First-principles data

Formula  Space group  Case  Theory  Remark  Result
rhombohedral O2RbY  R-3m, #166  vacancy on the Rb sublattice  r2SCAN with HSE06 band edges  further charges may be stable  zero phonon line (electron capture at charge 0) 4.28 eV; relaxation energy (electron capture at charge 0) 0.92 eV; mean phonon energy (electron capture at charge 0) 45 meV; lower bound on the Huang Rhys factor (electron capture at charge 0) 20.6; classical barrier to nonradiative capture (electron capture at charge 0) 3.05 eV; emission peak if radiative (electron capture at charge 0) 3.36 eV
SrCaSe2  P4/nmm  interstitial Se  r2SCAN+rVV10 with HSE06 band edges  -  zero phonon line (electron capture at charge +1) 2.66 eV; relaxation energy (electron capture at charge +1) 0.36 eV; mean phonon energy (electron capture at charge +1) 24 meV; lower bound on the Huang Rhys factor (electron capture at charge +1) 15.1; classical barrier to nonradiative capture (electron capture at charge +1) 3.64 eV; emission peak if radiative (electron capture at charge +1) 2.29 eV